ZrSnGe2O7 (C2, no. 5) by r2SCAN meta-GGA => electron density of states mass 5.3 m_e, effective density of conduction states at 300 K 3e+20 per cm³, distance to the next conduction band 0.41 eV, hole mass 2.5 m_e, hole density of states mass 5.3 m_e, effective density of valence states at 300 K 3e+20 per cm³
Fr2PdH4 (P4_2/mnm, no. 136) by r2SCAN+rVV10 => electron density of states mass 2.1 m_e, effective density of conduction states at 300 K 7.4e+19 per cm³, distance to the next conduction band 0.16 eV, hole mass 8.4 m_e, hole density of states mass 11 m_e, effective density of valence states at 300 K 9.3e+20 per cm³
LiRaH3 (Pm-3m, no. 221) by r2SCAN meta-GGA => electron density of states mass 0.70 m_e, effective density of conduction states at 300 K 1.5e+19 per cm³, distance to the next conduction band 2.65 eV, hole mass 0.52 m_e, hole density of states mass 1.1 m_e, effective density of valence states at 300 K 2.9e+19 per cm³
Rb2NiPt2Se4 (Fmmm, no. 69) by r2SCAN+rVV10 => electron density of states mass 1.4 m_e, effective density of conduction states at 300 K 3.9e+19 per cm³, distance to the next conduction band 0.65 eV, hole mass 1.0 m_e, hole density of states mass 0.99 m_e, effective density of valence states at 300 K 2.5e+19 per cm³
K2TlInCl6 (R3, no. 146) by r2SCAN+rVV10 => electron density of states mass 1.5 m_e, effective density of conduction states at 300 K 4.8e+19 per cm³, distance to the next conduction band 1.83 eV, hole mass 1.9 m_e, hole density of states mass 4.4 m_e, effective density of valence states at 300 K 2.3e+20 per cm³
Na2ScCl5 (Cmcm, no. 63) by r2SCAN+rVV10 => electron density of states mass 4.9 m_e, effective density of conduction states at 300 K 2.7e+20 per cm³, distance to the next conduction band 0.00 eV, hole mass 2.9 m_e, hole density of states mass 3.5 m_e, effective density of valence states at 300 K 1.7e+20 per cm³
Ba2BiAlO6 (R-3m, no. 166) by r2SCAN meta-GGA => electron density of states mass 0.34 m_e, effective density of conduction states at 300 K 4.9e+18 per cm³, distance to the next conduction band 1.08 eV, hole mass 2.9 m_e, hole density of states mass 2.5 m_e, effective density of valence states at 300 K 9.7e+19 per cm³
Rb2CaBrCl3 (Immm, no. 71) by r2SCAN+rVV10 => electron density of states mass 0.45 m_e, effective density of conduction states at 300 K 7.6e+18 per cm³, distance to the next conduction band 0.41 eV, hole mass 5.7 m_e, hole density of states mass 8.2 m_e, effective density of valence states at 300 K 5.9e+20 per cm³
LiPuClF4 (C2/m, no. 12) by r2SCAN meta-GGA => electron density of states mass 26 m_e, effective density of conduction states at 300 K 3.4e+21 per cm³, distance to the next conduction band of its spin 0.05 eV, hole mass 13 m_e, hole density of states mass 16 m_e, effective density of valence states at 300 K 1.5e+21 per cm³